First-principles data

crystal, space group, method, unit cell volume (10 atoms) [Å³]
RbMnReCl7, P3m1, r2SCAN+U, 271.5